1. Au4AgPd [C2/m]: PET-MAD-S 1.6 (machine-learned potential) volume of the conventional unit cell 207.2 Å³, number of formula units Z 2, volume per atom 17.26 Å³
2. PbCdPtFe [P4mm, #99]: SevenNet-l3i5 (machine-learned potential) volume of the conventional unit cell (Z = 1) 73.11 Å³
3. Ag2HgSiS2Se2 [C2]: B3LYP+SOC volume of the conventional unit cell 408.5 Å³, number of formula units Z 2
4. CuIr [C2/m, #12]: PBEsol volume of the conventional unit cell 155.2 Å³, number of atoms in the cell 12
5. Fe3GeC [C2/c]: r²SCAN volume of the conventional unit cell (20 atoms) 223.8 Å³, volume per atom 11.19 Å³
6. Co5Mg2B4 [Fmmm, #69]: r²SCAN volume of the conventional unit cell 447.5 Å³, number of atoms in the cell 44, volume per atom 10.17 Å³
7. CuPt-ordered In2PAs [R3m, #160]: PET-MAD-S 1.6 (machine-learned potential) volume of the conventional unit cell (hexagonal axes) 324.4 Å³, number of formula units Z 3
8. As2Te2Se [P21/c]: r²SCAN volume of the conventional unit cell (20 atoms) 622.4 Å³
9. La2Pd4Sn3Si [P-4m2]: r²SCAN volume of the conventional unit cell 217.4 Å³, number of formula units Z 1
10. hexagonal Y2O2S [P-3m1, #164]: r²SCAN volume of the conventional unit cell (Z = 1) 81.92 Å³
11. PtCo2Ti [P4/mmm, #123]: r²SCAN (remark: doubtful) volume of the conventional unit cell (Z = 1) 51.61 Å³, volume per atom 12.90 Å³
12. FeBr3 [R-3]: rVV10 (remark: not the ground state) volume of the conventional unit cell (hexagonal axes, 24 atoms) 661.1 Å³